1. cubic MgPtNiAl (space group F-43m): DFT (LDA) unit cell volume (Z = 4) 213.6 Å³, volume per atom 13.35 Å³
2. MgZn2P2 (space group P-3m1): MACE-MPA-0 (machine-learned potential) unit cell volume 89.50 Å³, number of atoms in the cell 5
3. monoclinic Mg2ZrTa3N6 (space group C2/m): DFT (r2SCAN) conventional cell volume 255.6 Å³, number of atoms in the cell 24, volume per atom 10.65 Å³
4. tetragonal OsIr (space group P4/nmm): DFT (r2SCAN) conventional cell volume (4 atoms) 56.48 Å³, volume per atom 14.12 Å³
5. tetragonal LaTaNbPt2 (space group I-4m2): DFT-PBEsol unit cell volume 208.0 Å³, number of atoms in the cell 10
6. monoclinic In2F3 (space group C2/m): DFT (r2SCAN) unit cell volume 359.8 Å³, number of formula units Z 4
7. tetragonal EuZn7Ni8(CN)32 (space group P-42m): DFT (r2SCAN) volume of the unit cell 1462 Å³, number of formula units Z 1
8. BiCd2InO6 (space group R3): DFT (r2SCAN) volume of the conventional unit cell (hexagonal axes) 408.6 Å³, number of atoms in the cell 30
9. spinel ZnCr2S4: optB88-vdW volume of the conventional unit cell (56 atoms) 1002 Å³
10. rhombohedral InGa5BN7 (space group R3m): DFT (r2SCAN) unit-cell volume (hexagonal axes) 471.9 Å³, number of formula units Z 3
11. monoclinic NaLa2TaO6 (space group P2_1/c): DFT (r2SCAN) cell volume V 277.6 Å³, number of atoms in the cell 20
12. Mo3CrN4 (space group P-3m1): DFT (r2SCAN) cell volume V 75.95 Å³, number of formula units Z 1, volume per atom 9.494 Å³
13. rhombohedral K2Mn3(HPO3)4 (space group R-3m): r²SCAN+U unit-cell volume (hexagonal axes, 75 atoms) 905.2 Å³
14. trigonal Pm6ZnSi2S14 (space group P3): DFT (r2SCAN) cell volume V 505.5 Å³, number of atoms in the cell 23, volume per atom 21.98 Å³
15. tetragonal KLiMgTe2 (space group I-4m2): WC cell volume 302.4 Å³, number of atoms in the cell 10, volume per atom 30.24 Å³
16. tetragonal IrCu8 (space group I4/mmm): GAM conventional cell volume (18 atoms) 229.7 Å³